First-principles data

| Compound | Space group | Case | Theory | Remark | Result |
|---|---|---|---|---|---|
| InLa2NaS5 | Cmc2_1 | - | r²SCAN | - | S 3p orbital occupancy per atom 4.8; occupied S 3p band centre relative to the VBM -1.92 eV |
| junction between LaScO3 and KTaxSb1−xO3 (x = 0.5), pseudomorphic on KTa0.5Sb0.5O3(001) | - | - | a dielectric-dependent hybrid with spin–orbit coupling | this method failed a lab check: barrier for electrons | conduction band offset (KTa0.5Sb0.5O3 relative to LaScO3) -1.651 eV |
| S3SnSr | Pnma | hole-type charge carriers | HSE06 with spin–orbit coupling | - | max. power factor/τ (T = 300 K) 15 ×10¹⁰ W/(m K² s); max. power factor/τ (T = 600 K) 28 ×10¹⁰ W/(m K² s); max. power factor/τ (T = 900 K) 38 ×10¹⁰ W/(m K² s) |
| monolayer PtSe2 stacked on monolayer SnS2 | - | - | r²SCAN+rVV10 with HSE06 band edges | this method failed a lab check: barrier for holes | valence band offset (SnS2 relative to PtSe2) -1.53 eV |
| O6SeY2 | I4_1/acd | - | HSE | - | calculated direct gap Eg^dir 4.82 eV; calculated fundamental gap including spin–orbit effects 4.75 eV |
| CrN5SrU2 | Immm | - | r²SCAN | - | energy above the hull (EAH) 28 meV per atom; crystal binding energy relative to isolated atoms 5.86 eV atom⁻¹; density ρ 9.42 g/cm^3; ΔEf with SOC -1.429 eV atom⁻¹ |
| YBiO3 | Pnma | Pb on Bi's site | r²SCAN with HSE06 band edges | - | number of unpaired electrons (q = +1) 0.00; number of unpaired electrons (q = 0) 1; number of unpaired electrons (q = -1) 0.00 |
| Ag3Ta/a-HfO2 | - | - | r²SCAN with HSE06 band edges | a learned potential made the glass; doubtful | EF − Ev at the interface 3.975 eV |
| MoN4Ti3 | Pm-3m | - | r²SCAN | - | K0 312 GPa |
| CaSiF6 (calcium silicofluoride) | R-3 | under uniaxial strain of +2% in the [0001] direction | PBE0 | - | threshold energy for strong absorption (10 per micrometer) 11.41 eV; 589 nm reflectivity 2.145 %; refractive index n (λ = 589 nm) 1.343; extinction coefficient at 589 nm 0.000; refractive index n (λ = 193 nm) 1.383; extinction coefficient at 193 nm 0.000 |
| AgAu3Ge4Sr2 | P-4m2 | - | r²SCAN | - | ε2^inter(0.5 eV) 71; ε2^inter(0.75 eV) 37; ε2^inter(1 eV) 31; ε2^inter(1.25 eV) 22; ε2^inter(1.5 eV) 15; ε2^inter(2 eV) 9.1 |
| ordered Mg0.2Cd0.8S | R3m | - | r²SCAN+rVV10 | - | 1D u_rms(Mg) at 298 K 0.122 Å; 1D u_rms(Cd) at 298 K 0.138 Å; 1D u_rms(S) at 298 K 0.122 Å |
| YSc3C2Se2 | P3m1 | - | r²SCAN | - | CIELAB lightness L* 70; CIELAB red-green coordinate a* -5; b* (CIELAB color) 7; C*ab 8 |
| V7Si | I4/mmm | - | r²SCAN | - | V 3d orbital occupancy per atom 4.0; centroid of the occupied V 3d PDOS (EF = 0) -1.42 eV; Si 3p orbital occupancy per atom 3.3; centroid of the occupied Si 3p PDOS (EF = 0) -3.60 eV |
| Co3InLa6 | P2_1/m | - | r²SCAN | - | La 5d orbital occupancy per atom 2.3; centroid of the occupied La 5d PDOS (EF = 0) -1.59 eV; La 4f orbital occupancy per atom 0.2; centroid of the occupied La 4f PDOS (EF = 0) -1.29 eV; Co 3d orbital occupancy per atom 8.0; centroid of the occupied Co 3d PDOS (EF = 0) -1.50 eV |
| ZrMn4Pt15 | P4/mmm | - | r²SCAN | - | Vzz(Zr) -0.69 ×10²¹ V/m²; η of the EFG at Zr 0.00; magnitude of the Zr quadrupole coupling constant 2.92 MHz; maximum zirconium nuclear quadrupole resonance (NQR) frequency 0.876 MHz |